Simulation summary

| Formula | Symmetry | Method | Result |
|---|---|---|---|
| YGaAlAs3 | C2221 | r²SCAN | volume of the unit cell 629.5 Å³; number of formula units Z 4 |
| Cu2RuW | P4/mmm, no. 123 | GGA-PBEsol | volume of the unit cell (4 atoms) 52.08 Å³ |
| ordered Mg0.75Zn0.25O | P-43m, no. 215 | WC | volume of the unit cell (8 atoms) 96.55 Å³; volume per atom 12.07 Å³ |
| Au2Ta12N11 | P63/mmc | r²SCAN | volume of the unit cell 580.0 Å³; number of atoms in the cell 50 |
| FeV2S4 | C2/m | r²SCAN | volume of the unit cell (14 atoms) 233.0 Å³ |
| C4H4TlI3N2 | P-1, no. 2 | r2SCAN+rVV10 | volume of the unit cell 567.5 Å³; number of formula units Z 2 |
| MgSc3O | Pm-3m | r²SCAN | volume of the unit cell 90.34 Å³; number of formula units Z 1 |
| skutterudite Ru4CeP12 | - | BEEF-vdW | volume of the unit cell (Z = 2) 530.7 Å³; volume per atom 15.61 Å³ |
| BaHfAs2 | R-3m | OFR2 | volume of the unit cell (hexagonal axes) 309.3 Å³; number of formula units Z 3 |
| Pd6MnTi | P4/mmm, no. 123 | r²SCAN | volume of the unit cell 118.6 Å³; number of atoms in the cell 8 |
| Pb3Ge5 | Cm, no. 8 | GGA-PBEsol | volume of the unit cell 437.4 Å³; number of formula units Z 2 |
| Mn2Co3Si | P-3m1 | GGA-PBEsol | volume of the unit cell (6 atoms) 65.18 Å³ |
| ZnBeSe2 | P-4m2, no. 115 | r²SCAN | volume of the unit cell (Z = 1) 79.47 Å³ |
| B4 MgSe | - | PET-OMat-S+D3(BJ) (machine-learned potential) | volume of the unit cell 103.5 Å³; number of atoms in the cell 4 |
| Au3IrHf2 | P4mm, no. 99 | r²SCAN | volume of the unit cell (6 atoms) 107.3 Å³ |
| Zn4NiSc | P-6m2, no. 187 | MACE-MPA-0 (machine-learned potential) | volume of the unit cell (Z = 1) 90.58 Å³; volume per atom 15.10 Å³ |